DFT results

With GGA-PBE, we obtain for MgCu₅O₆ (Cm, no. 8) a cell volume of 281.3 Å³ and a number of formula units Z of 2.
With r²SCAN, we obtain for Na₂Tl₃RuO₆ (C2/m, no. 12) a cell volume of 345.8 Å³, a number of formula units Z of 2 and a volume per atom of 14.41 Å³.
With r²SCAN, we obtain for KSrAsO4·8H2O (I41md) a cell volume of 1189 Å³ and a number of atoms in the cell of 124.
Calculations on LiPTe₂ (R3m, no. 160) with PET-MAD-S 1.6 (machine-learned potential) yield a cell volume (hexagonal axes, Z = 3) of 357.9 Å³.
With HSE12s, we obtain for SrGaN (P4/nmm, no. 129) a cell volume of 111.8 Å³ and a number of formula units Z of 2.
Calculations on L12 ZrAl3 (Pm-3m) with SevenNet-0 (machine-learned potential) yield a cell volume (4 atoms) of 69.15 Å³.
Calculations on Fe₂Co₃PdNi₂ (Pmmm, no. 47) with r²SCAN yield a cell volume of 92.40 Å³ and a number of formula units Z of 1.
Calculations on TaGa2Al (I-4m2) with r²SCAN yield a cell volume (Z = 2) of 124.3 Å³.